Calculated properties

Task: estimate the r²SCAN+U result for LaMn3Rh4O12 in Im-3.
Answer: ΔH<sub>f</sub> -1.77 eV/atom

Q: What does r²SCAN give for CuMg<sub>2</sub>Ta<sub>2</sub>O<sub>8</sub> in C2/c, #15?
A: The ΔH<sub>f</sub> is -2.69 eV/atom.

Task: estimate the r²SCAN result for AgSc<sub>5</sub>S<sub>8</sub> in F-43m, #216.
Answer: ΔH<sub>f</sub> -1.95 eV/atom

Task: estimate the r²SCAN result for PdO<sub>2</sub>F in C222<sub>1</sub>, #20.
Answer: ΔH<sub>f</sub> -0.57 eV/atom

Task: estimate the WC result for Ga<sub>4</sub>AlBP<sub>6</sub> in P3m1, #156 (remark: doubtful: it includes the strain energy of another functional's geometry).
Answer: ΔH<sub>f</sub> -0.29 eV/atom

Q: What does r²SCAN+rVV10 give for NiHfS3 in Pnma?
A: The ΔH<sub>f</sub> is -1.25 eV/atom.

Q: What does SevenNet-l3i5 (machine-learned potential) give for PdGa2F6 in Fm-3m?
A: The ΔH<sub>f</sub> is -1.46 eV/atom.

Task: estimate the PBEsol result for Mo<sub>8</sub>Al<sub>3</sub>B in P422, #89.
Answer: ΔH<sub>f</sub> -0.01 eV/atom

Task: estimate the PBEsol result for MgSc<sub>2</sub>O<sub>4</sub> in R3m, #160.
Answer: ΔH<sub>f</sub> -3.33 eV/atom

Task: estimate the r²SCAN+U result for KLiMn<sub>2</sub>F<sub>6</sub> in R3, #146.
Answer: ΔH<sub>f</sub> -2.98 eV/atom

Q: What does r²SCAN+rVV10 give for Rb<sub>2</sub>PaI<sub>4</sub>Cl<sub>2</sub> in C2/m, #12?
A: The ΔH<sub>f</sub> is -1.75 eV/atom.

Task: estimate the AM05 result for delta′-LiAl<sub>3</sub>.
Answer: ΔH<sub>f</sub> -0.07 eV/atom

Q: What does r²SCAN+rVV10 give for Ti<sub>2</sub>CuSb<sub>3</sub> in P-4m2, #115?
A: The ΔH<sub>f</sub> is -0.35 eV/atom.

Q: What does r²SCAN give for NaAuSe in F-43m?
A: The ΔH<sub>f</sub> is -0.52 eV/atom.

Task: estimate the PET-MAD-S 1.6 (machine-learned potential) result for SnSi<sub>2</sub> in Pm, #6.
Answer: ΔH<sub>f</sub> 0.14 eV/atom

Q: What does HSE06 give for Cd5S4Te in I-4?
A: The ΔH<sub>f</sub> is -0.69 eV/atom.